Simulation summary

Li4NdTm3Se8 (R-3m) | r²SCAN shifted to the HSE06 gap | refractive index at 589 nm (across c) 2.70 | refractive index at 589 nm (along c) 2.54
YRuPd (Imma) | PET-OMat-S (machine-learned potential) | volume 18.4 Å³ per atom
cubic InP (F4̄3m, cubic), complex of a P antisite on the In site and a Cd dopant on an In site | HSE06 | binding energy (positive if they attract) (Fermi level at the valence band's top) 0.63 eV | binding energy (positive if they attract) (Fermi level at mid-gap) 0.63 eV | binding energy (positive if they attract) (Fermi level at the conduction band's bottom) 0.17 eV | binding energy (positive if they attract) (between neutral defects) 1.48 eV
monoclinic Na₃FeO₃ (Cc, monoclinic) | r²SCAN+U | elastic constant (C11) 93.0 GPa | elastic constant (C12) 45.0 GPa | elastic constant (C13) 44.5 GPa | elastic constant (C22) 85.3 GPa | elastic constant (C23) 35.3 GPa | elastic constant (C33) 118 GPa
SrNiZn2 (Cmcm) | r²SCAN | interband ε2 (3 eV) 7.4 | interband ε2 (5 eV) 3.5
La2Zn3Al5 (P-4m2) | r²SCAN | unscreened plasma energy of free electrons 3.18 eV | least unscreened plasma energy over polarisations 2.45 eV | lowest plasmon 13.31 eV | plasmonic quality −ε1/ε2 at 633 nm 0.21 | sunlight absorbed by an opaque piece 36 % | daylight through a 10 nm film 17 %
V2O5 (P4) | r²SCAN | bulk modulus 30 GPa [experiment: V2O5 (Pmmn): bulk modulus = 50 GPa]
YCu4P2 (C2/c), no spin | r²SCAN | volume 14.3 Å³ per atom